Simulation summary

SnZnAg₂S₄ (I4̄2m) | DFT-r2SCAN | average high-frequency dielectric constant ε∞ 6.90
BeNa₂GeCl₆ (R3) | DFT-r2SCAN | average high-frequency dielectric constant ε∞ 2.80 | orientationally averaged static dielectric constant ε(0) 6.1 | mean polar optical phonon energy 27 meV | mean energy of the phonon modes ⟨Eph⟩ 23 meV